DFT results

Calculations on Hf3Zr3CoSb2 (P-62m) with DFT (LDA) yield a conventional cell volume (9 atoms) of 178.3 Å³.
Calculations on TiTaTe (P4/nmm) with r2SCAN+D3(BJ) yield a conventional cell volume of 125.4 Å³ and a number of atoms in the cell of 6.
Calculations on SrTaO3 (Imma) with DFT-r2SCAN yield a conventional cell volume (Z = 4) of 261.4 Å³.
With r2SCAN+rVV10, we obtain for BaCu2Se2 (Pnma) a conventional cell volume of 425.6 Å³ and a number of atoms in the cell of 20.
Calculations on CoAl2 (I4/mmm) with DFT-PBE yield a conventional cell volume of 77.39 Å³ and a number of atoms in the cell of 6.
With rev-vdW-DF2, we obtain for NbPt2Se2STe3 (Cm) a conventional cell volume (18 atoms) of 434.0 Å³.
With r2SCAN+U, we obtain for CuCr(PO4)2 (P2_1/m) a conventional cell volume (Z = 2) of 265.7 Å³ and a volume per atom of 11.07 Å³.
Calculations on AgCu2TiSe4 (I-42m) with DFT-r2SCAN yield a conventional cell volume of 365.8 Å³ and a number of atoms in the cell of 16.